Compound  Symmetry  Theory  Result
ordered In<sub>0.5</sub>Ga<sub>0.5</sub>N  #33  DFT (r2SCAN)  unit cell volume 213.0 Å³; number of atoms in the cell 16
ScYO<sub>2</sub>  #166  hybrid DFT (HSE06)  unit cell volume (hexagonal axes) 186.3 Å³; number of formula units Z 3; volume per atom 15.52 Å³
AuInTe<sub>2</sub>  #122  DFT (PBEsol)  unit cell volume 521.9 Å³; number of formula units Z 4; volume per atom 32.62 Å³
ZnCdHg<sub>2</sub>Te<sub>4</sub>  #111  DFT (PBEsol)  unit cell volume 260.3 Å³; number of atoms in the cell 8
TlMnIBr2  Pnma  HSEsol  unit cell volume (20 atoms) 609.8 Å³
BaSrTiS<sub>4</sub>  #11  DFT (r2SCAN)  unit cell volume (14 atoms) 383.5 Å³; volume per atom 27.39 Å³
La<sub>3</sub>Mn<sub>2</sub>Sb<sub>3</sub>O<sub>14</sub>  #166  DFT (r2SCAN)  unit cell volume (hexagonal axes, Z = 3) 880.0 Å³
LaRuPb  #129  hybrid DFT (HSE06)  unit cell volume 155.9 Å³; number of formula units Z 2
Ca<sub>3</sub>AgGa<sub>2</sub>  #123  DFT (PBEsol)  unit cell volume (6 atoms) 142.5 Å³
Cr4Ga  I4/m  hybrid DFT (HSE06)  unit cell volume 116.5 Å³; number of formula units Z 2
HfNbNi  #46  vdW-DF3-opt2  unit cell volume 195.5 Å³; number of formula units Z 4
TaIr  #62  PET-OMat-S (machine-learned potential)  unit cell volume (8 atoms) 131.4 Å³
NbW<sub>2</sub>MoS<sub>8</sub>  #6  r2SCAN+D3(BJ)  unit cell volume 217.4 Å³; number of atoms in the cell 12
MgCdZn<sub>2</sub>Te<sub>2</sub>S<sub>2</sub>  #3  PET-OMAD-S (machine-learned potential)  unit cell volume (8 atoms) 205.6 Å³
TiNb<sub>2</sub>CN<sub>2</sub>  #107  DFT (PBE)  unit cell volume 127.4 Å³; number of formula units Z 2
SrInGeH  P3m1  vdW-DF3-opt2  unit cell volume 86.11 Å³; number of formula units Z 1; volume per atom 21.53 Å³
RbVCrO6  Imma  r2SCAN+rVV10  unit cell volume (Z = 4) 461.7 Å³; volume per atom 12.83 Å³
Zn<sub>3</sub>PbSn<sub>2</sub>As<sub>6</sub>  #115  PET-MAD-S 1.6 (machine-learned potential)  unit cell volume 309.2 Å³; number of atoms in the cell 12
Rb<sub>2</sub>PdC<sub>2</sub>  #164  PET-OMAD-S (machine-learned potential)  unit cell volume (Z = 1) 128.9 Å³; volume per atom 25.77 Å³
PaZn2Al2  I4/mmm  DFT (r2SCAN)  unit cell volume (10 atoms) 181.6 Å³
Sr<sub>2</sub>Pd<sub>3</sub>AuGe<sub>4</sub>  #21  PET-MAD-S 1.6 (machine-learned potential)  unit cell volume 403.4 Å³; number of formula units Z 2
RbFe<sub>3</sub>Ni<sub>2</sub>As<sub>2</sub>  #166  DFT (r2SCAN)  unit cell volume (hexagonal axes) 415.4 Å³; number of atoms in the cell 24; volume per atom 17.31 Å³
SnPb3Te4  Pm-3m  GFN1-xTB (tight binding)  unit cell volume 229.9 Å³; number of atoms in the cell 8; volume per atom 28.74 Å³
Mg<sub>3</sub>Zn<sub>3</sub>S<sub>2</sub>Se<sub>4</sub>  #156  PET-OMat-S+D3(BJ) (machine-learned potential)  unit cell volume 276.7 Å³; number of atoms in the cell 12; volume per atom 23.06 Å³
Cd<sub>2</sub>Te<sub>3</sub>O<sub>8</sub>  #5  DFT (r2SCAN)  unit cell volume 482.3 Å³; number of formula units Z 2
cadmium iodide  #51  optB86b-vdW  unit cell volume (Z = 4) 436.2 Å³
TiGeO<sub>4</sub>  #119  DFT (PBEsol)  unit cell volume 132.7 Å³; number of atoms in the cell 12; volume per atom 11.06 Å³
CuHgInTe3  Cm  r2SCAN+rVV10  unit cell volume 377.5 Å³; number of atoms in the cell 12
CsTlGeCl<sub>5</sub>Br  #44  mBEEF  unit cell volume (18 atoms) 566.8 Å³
CaSe<sub>2</sub>  #140  DFT (PBEsol)  unit cell volume 282.6 Å³; number of atoms in the cell 12; volume per atom 23.55 Å³
Mo<sub>3</sub>VS<sub>8</sub>  #25  r2SCAN+rVV10  unit cell volume 213.4 Å³; number of formula units Z 1
zinc bromide  #142  vdW-DF-cx  unit cell volume 2780 Å³; number of atoms in the cell 96